Calculated properties

Formula; Symmetry; Method; Remark; Result
Sr5Rh3; P63/mcm; r2SCAN; -; "number of 4d electrons per rhodium atom in filled states 9.1; occupied Rh 4d band center relative to the Fermi level -1.39 eV"
amorphous silicon yttrium oxynitride (Si0.64Y0.36O1.661N0.106); -; HSE06; a learned potential made the glass; calculated energy gap including band tails 5.172 eV